Simulation summary

[HSE06] PtSc7Br12 (R-3, no. 148): maximum magnitude of the atomic-sphere moment μ(Sc) = 0.62 Bohr magnetons
[HSE06] Sr3Ni2CmO8 (Amm2, no. 38): magnitude of the largest Cm magnetic moment within an atomic sphere = 6.47 Bohr magnetons, maximum magnitude of the atomic-sphere moment μ(Ni) = 0.93 Bohr magnetons, maximum magnitude of the atomic-sphere moment μ(O) = 0.14 Bohr magnetons
[HSE06] CaYNb2O7 (Imma): maximum magnitude of the atomic-sphere moment μ(Nb) = 0.46 Bohr magnetons
[HSE06] Na4FePtO6 (C2, no. 5): maximum magnitude of the atomic-sphere moment μ(Fe) = 4.03 Bohr magnetons, maximum magnitude of the atomic-sphere moment μ(Pt) = 0.37 Bohr magnetons
[HSE06] BaMnF6 (R-3m, no. 166): maximum magnitude of the atomic-sphere moment μ(Mn) = 2.53 Bohr magnetons
[HSE06] K3NpO2F5 (I41/a, no. 88): maximum magnitude of the atomic-sphere moment μ(Np) = 0.81 Bohr magnetons
[HSE06] Ba2ScSb2 (Ibam, no. 72): maximum magnitude of the atomic-sphere moment μ(Sc) = 0.48 Bohr magnetons
[HSE06] V3WO4(PO4)4 (P2, no. 3): maximum magnitude of the atomic-sphere moment μ(V) = 0.39 Bohr magnetons